Task: estimate the PBEsol result for cubic PbS2 (lead disulfide) in Pa-3, No. 205.
Answer: cell volume (Z = 4) 322.2 Å³ and volume per atom 26.85 Å³

Task: estimate the HSE06 result for ZnGa2Se4 in P-42m.
Answer: unit-cell volume (Z = 1) 169.8 Å³

Task: estimate the SCAN+rVV10 result for triclinic In2ZnS2TeSe in P1, No. 1.
Answer: cell volume (7 atoms) 187.5 Å³

Task: estimate the PET-OMAD-S (machine-learned potential) result for tetragonal CaSr2NSb in P4/mmm, No. 123.
Answer: unit-cell volume 127.0 Å³ and number of atoms in the cell 5